{"compound": "HfSnSe4", "space_group": "P-1", "method": "r2SCAN+D3(BJ)", "unit cell volume (6 atoms) [Å³]": 157.8, "volume per atom [Å³]": 26.29}
{"compound": "chalcopyrite ZnGeAs2", "method": "r2SCAN meta-GGA", "unit cell volume (16 atoms) [Å³]": 359.5, "volume per atom [Å³]": 22.47}
{"compound": "Co4NiSi10", "space_group": "I4/m", "method": "DFT (PBEsol)", "cell volume [Å³]": 376.4, "number of atoms in the cell": 30}
{"compound": "TaPtCu4", "space_group": "F-43m", "method": "EAM (force field)", "unit-cell volume (24 atoms) [Å³]": 307.0, "volume per atom [Å³]": 12.79}